Computed values

PbCd2Se3 [P3m1] by r²SCAN => conventional cell volume 385.0 Å³, number of atoms in the cell 12
CaScSn2 [Amm2] by r²SCAN => conventional cell volume (8 atoms) 213.2 Å³
Dy2MgSi2 [P4/mbm] by r²SCAN => conventional cell volume 215.3 Å³, number of atoms in the cell 10
Ca4TaO4 [P4/nmm] by r²SCAN => conventional cell volume 261.0 Å³, number of atoms in the cell 18
Cd4GeS6 [Cc] by r2SCAN+rVV10 => conventional cell volume (44 atoms) 1023 Å³
Sb2TeSe2 [R-3m] by r2SCAN+rVV10 => conventional cell volume (hexagonal axes, 30 atoms) 872.7 Å³
corundum-type Lu2S3 by TPSS (remark: doubtful: the result may have an error that comes from the set-up or the analysis) => conventional cell volume (hexagonal axes, 30 atoms) 661.1 Å³, volume per atom 22.04 Å³
Ca2PdCl8 [C2/m] by r2SCAN+rVV10 => conventional cell volume (22 atoms) 570.5 Å³
AlBSb2 [P-4m2] by GGA-PBE => conventional cell volume 95.90 Å³, number of formula units Z 1
ZnIn2SeS3 [Cm] by GGA-PBEsol => conventional cell volume (Z = 2) 340.6 Å³
C7H3AgN2O2S [P2_1/c] by r2SCAN+rVV10 => conventional cell volume (64 atoms) 709.1 Å³
Ti3Ir2PdZnIn2 [Amm2] by MACE-MPA-0 (machine-learned potential) => conventional cell volume 298.9 Å³, number of formula units Z 2
Mg2SnGeP4 [I-4] by r²SCAN => conventional cell volume 376.3 Å³, number of formula units Z 2, volume per atom 23.52 Å³
ZnCdGa4O8 [F-43m] by GFN1-xTB (tight binding) => conventional cell volume 665.4 Å³, number of atoms in the cell 56, volume per atom 11.88 Å³
SrIrAl4Si2 [P4/mmm] by r²SCAN => conventional cell volume 147.7 Å³, number of atoms in the cell 8
URuSn5 [P4/mmm] by GGA-PBEsol => conventional cell volume (Z = 1) 157.4 Å³, volume per atom 22.48 Å³